Calculated properties

compound & space group & functional & result \\
\hline
Y$_{3}$FeZn & C2/m & r2SCAN meta-GGA & ΔE$_{hull}$ 92 meV per atom; E$_{coh}$ 3.78 eV atom⁻¹; DOS(E$_{F}$) 0.73 per eV per atom; bare linear specific-heat coefficient γ$_{b}$ 8.60 mJ/(mol K²); theoretical density 5.14 g/cc \\
CaLaPtAu & Amm2 & r2SCAN meta-GGA & ΔE$_{hull}$ 28 meV per atom; E$_{coh}$ 4.81 eV atom⁻¹; DOS(E$_{F}$) 0.63 per eV per atom; bare linear specific-heat coefficient γ$_{b}$ 5.96 mJ/(mol K²); theoretical density 9.39 g/cc; formation energy with SOC -1.019 eV atom⁻¹ \\
Ti$_{3}$NbCo & C2/m & r2SCAN meta-GGA & ΔE$_{hull}$ 65 meV per atom; E$_{coh}$ 5.14 eV atom⁻¹; DOS(E$_{F}$) 1.00 per eV per atom; bare linear specific-heat coefficient γ$_{b}$ 11.75 mJ/(mol K²); theoretical density 6.22 g/cc \\
La$_{4}$SbAsSe$_{2}$ & P2/m & r²SCAN+rVV10 & ΔE$_{hull}$ 17 meV per atom; E$_{coh}$ 5.52 eV atom⁻¹; DOS(E$_{F}$) 0.40 per eV per atom; bare linear specific-heat coefficient γ$_{b}$ 7.60 mJ/(mol K²); theoretical density 6.27 g/cc; formation energy with SOC -1.996 eV atom⁻¹ \\